DFT results

formula & symmetry & system & method & remark & result \\
\hline
SrSc2O2 & Pmmn & - & DFT (r2SCAN) & - & ρ 3.41 g/cm³; energy relative to competing phases 78 meV atom⁻¹; atomization energy per atom 5.60 eV/atom; electronic DOS g(E$_F$) 0.49 per eV per atom \\
P21/m TaSe3(001) on P63/mmc MoS2(0001) & - & - & r²SCAN+rVV10 & this method failed a lab check: work of separation & work of separation per unit area 0.269 J m-2 \\
GaBN2 & R3m & - & PET-OMat-S (machine-learned potential) & without LO-TO splitting & top zone-centre optical mode 1153 cm-1 \\
InScY$_2$N & P4/mmm & - & DFT (r2SCAN) & - & VLT (10 nm film) 24 %; energy width ΔE of the hyperbolic window 0.00 eV; average interband dielectric loss factor ε″ over the 800–2500 nm band 7.8 \\
Y$_2$Si$_2$O$_7$(103) surface & P2$_1$/m & terminated by Si (out of SiO$_2$) over half a layer of Y$_2$O$_3$, 2 O (out of SiO$_2$) and SiO$_2$, from the bulk band edges & DFT (r2SCAN) & - & surface ionization energy 6.09 eV \\
FrCuUSe3 & Cmcm & - & r²SCAN+rVV10 & - & average QTAIM charge of Fr 0.81 e; average QTAIM charge of Cu 0.34 e; average QTAIM charge of U 1.95 e; average QTAIM charge of Se -1.03 e \\
GaIn$_6$Mg$_2$ & C2/m & - & DFT (r2SCAN) & - & average QTAIM charge of Mg 1.41 e; average QTAIM charge of In -0.31 e; average QTAIM charge of Ga -0.96 e \\
(NH4)2TiP4O13 & P-1 & - & r²SCAN+rVV10 & - & ⟨V$_{Bader}$⟩(N) 15.4 Å^3; ⟨V$_{Bader}$⟩(H) 2.6 Å^3; ⟨V$_{Bader}$⟩(Ti) 6.7 Å^3; ⟨V$_{Bader}$⟩(P) 2.9 Å^3; ⟨V$_{Bader}$⟩(O) 16.1 Å^3 \\
Ca2Au2PSb & P3m1 & neutral P vacancy, 24-atom cell, from the pure elements & r²SCAN+SOC & doubtful: it includes the strain energy of another functional's geometry & defect formation energy 2.15 eV \\
CrMnY$_2$O$_6$ & P2$_1$/c & - & r²SCAN+U and HSE06 & - & low-frequency dielectric constant 17.6 \\
SnMoF6 & C2/m & - & r²SCAN+U & - & molybdenum site moment 1.11 Bohr magnetons \\
Ga$_5$RhRu$_4$ & P4/mmm & - & DFT (r2SCAN) & - & unscreened free-electron (Drude) plasma energy 6.26 eV; minimum Drude plasma frequency over polarization directions 5.29 eV; lowest plasmon energy 19.71 eV; total solar absorptance of an opaque surface 40 %; VLT (10 nm film) 41 %; energy width ΔE of the hyperbolic window 0.00 eV \\
NiCaF$_6$ & R$\bar{3}$ & +3.6% (11$\bar{2}$0) biaxial strain & PBEsol+U & - & ΔE vs. the undeformed cell 5.481 meV atom⁻¹; mean in-plane normal stress in the tension-positive convention 1.809 GPa \\
InGa2Bi3 & I-4m2 & on the lattice of InGa2Sb3 & DFT (r2SCAN) & - & near-Fermi-level density of states (DOS, window half-width ≈ 0.2 eV) 0.041 states/eV per atom \\
La3ZnAlS7 & P63 & Al vacancy & r²SCAN with HSE06 band edges & further charges may be stable & triple donor level (+3/+2) above E$_v$ 0.96 eV; triple donor level (+3/+2) below E$_c$ 2.35 eV; double donor level (+2/+1) above E$_v$ 0.97 eV; double donor level (+2/+1) below E$_c$ 2.34 eV; transition level (+1/−1) above E$_v$ 1.31 eV; transition level (+1/−1) below E$_c$ 2.00 eV \\
BaNd$_{2}$CoO$_{5}$(013) slab & #71 & - & band alignment (HSE06, as a correction to r²SCAN) & from the mean of two faces 0.4 eV apart; about 0.4 eV more on a face of like energy; 4f levels left out & conduction-band discontinuity ΔE$_C$ with respect to InP (HSE06 hybrid functional) 2.58 eV \\
AlPbPt$_6$ & P4/mmm & - & DFT (LDA) & doubtful: it includes the strain energy of another functional's geometry & heat of formation -0.40 eV/atom \\
W$_2$SrBaO$_8$ & I$\bar{4}$m2 & - & DFT-PBEsol & - & polycrystalline shear modulus in the Voigt-Reuss-Hill approximation 19.31 GPa; Young's modulus (Voigt–Reuss–Hill average) 52.49 GPa; C11 114.2 GPa; C12 23.47 GPa; C13 37.33 GPa; C33 140.4 GPa \\
ScZrZn2 & Fm-3m & - & MACE-MPA-0 (machine-learned potential) & - & lowest zone-center optical phonon frequency (negative if imaginary) 102.6 cm-1 \\
L12 Pd$_3$Cr & - & shear strain of +2.25% between the [110] and [001] directions & DFT (r2SCAN) & not the ground state & lowest zone-center optical phonon frequency (negative if imaginary) 135.5 cm-1 \\
Ni$_3$IrSe$_8$ & - & neutral V$_{\mathrm{Se}}$ center (next to 3 Ni) in a sheet, periodic cell with 36 atoms & hybrid DFT (HSE06) & - & near-Fermi-level density of states (DOS, window half-width ≈ 0.4 eV) 0.311 states/eV per atom \\
MgZnO2 & Pmc21 & - & DFT (r2SCAN) & - & highest lattice vibrational frequency 671 cm-1; highest zone-center longitudinal optical phonon frequency 671 cm-1; ⟨ω$_{ph}$⟩ 362 cm-1; Debye temperature Θ$_D$ based on the mean phonon frequency ⟨ω⟩ 694 K; maximum phonon gap 26 cm-1; zero-point vibrational energy 67.3 meV atom⁻¹ \\
EuPd$_{2}$Sb$_{2}$(101) slab & #129 & top layer half a plane of Eu, then PdSb & DFT (r2SCAN) & - & E$_{vac}$ − E$_F$ 3.44 eV \\
In2AlAs3 & I-4m2 & In vacancy & r²SCAN+rVV10 with HSE06 band edges & further charges may be stable & transition level (+1/−1) above E$_v$ 0.73 eV; transition level (+1/−1) below E$_c$ 0.39 eV; transition level (−1/−3) above E$_v$ 0.83 eV; transition level (−1/−3) below E$_c$ 0.29 eV \\